{"formula": "Na₂MnSnS₄", "sg": "#82", "xc": "r2SCAN+rVV10", "remark": "doubtful: it relaxed to a cell whose proportions differ from the given one's by over 8%", "cell volume (Z = 2) [Å³]": 393.1}
{"formula": "Ca₂Al₂O₅", "sg": "#46", "xc": "MS1", "unit cell volume (Z = 4) [Å³]": 413.9}
{"formula": "Sc2TeSe", "sg": "R-3m", "xc": "PBEsol", "unit cell volume (hexagonal axes, 12 atoms) [Å³]": 263.7}
{"formula": "Sr₆Pb₂SO", "sg": "#225", "xc": "HSE06", "unit-cell volume [Å³]": 1268, "number of atoms in the cell": 40}
{"formula": "TlInCuCl₂Br₂", "sg": "#65", "xc": "PET-MAD-S 1.6 (machine-learned potential)", "volume of the unit cell (Z = 4) [Å³]": 743.2}
{"formula": "Hf₃NbC₄", "sg": "#166", "xc": "PBE", "conventional cell volume (hexagonal axes, Z = 3) [Å³]": 293.3}
{"formula": "Nb7Au", "sg": "Im-3m", "xc": "LDA", "volume of the conventional unit cell [Å³]": 270.1, "number of formula units Z": 2, "volume per atom [Å³]": 16.88}
{"formula": "TiW₃", "sg": "#71", "xc": "SevenNet-0 (machine-learned potential)", "unit cell volume [Å³]": 128.3, "number of atoms in the cell": 8}